Q: What does the bands' velocities (r²SCAN, with PBEsol's spin-orbit correction) give for Ti2Ta3Mo4 in P-3m1?
A: The plasma energy in r2SCAN is 4.84 eV.

Q: What does r²SCAN give for Y3Cu6Sn5 in Immm?
A: The plasma energy in r2SCAN is 3.33 eV, the resistivity at 300 K of a square wire 8 nm wide in r2SCAN is 39.9 μΩ cm, the phonon-limited resistivity at 77 K by Ziman's formula in r2SCAN is 5.95 μΩ cm, the Drude lifetime of the electrons at 300 K in r2SCAN is 14.5 fs, the rise of the phonon-limited resistivity with temperature at 300 K in r2SCAN is 0.348 % per K and the ratio of the highest to the lowest resistivity by direction in r2SCAN is 2.16.

Q: What does r²SCAN give for Dy4Ir7Ge6 in Im-3m?
A: The plasma energy in r2SCAN is 2.52 eV, the resistivity at 300 K of a square wire 8 nm wide in r2SCAN is 69.8 μΩ cm, the phonon-limited resistivity at 77 K by Ziman's formula in r2SCAN is 6.74 μΩ cm, the Drude lifetime of the electrons at 300 K in r2SCAN is 18.0 fs, the rise of the phonon-limited resistivity with temperature at 300 K in r2SCAN is 0.361 % per K and the ratio of the highest to the lowest resistivity by direction in r2SCAN is 1.00.

Q: What does r²SCAN give for Cu2Te3 in Pmma?
A: The plasma energy in r2SCAN is 3.55 eV, the resistivity at 300 K of a square wire 8 nm wide in r2SCAN is 54.0 μΩ cm, the phonon-limited resistivity at 77 K by Ziman's formula in r2SCAN is 13.49 μΩ cm, the Drude lifetime of the electrons at 300 K is 6.35 fs, the rise of the phonon-limited resistivity with temperature at 300 K in r2SCAN is 0.341 % per K and the ratio of the highest to the lowest resistivity by direction in r2SCAN is 2.00.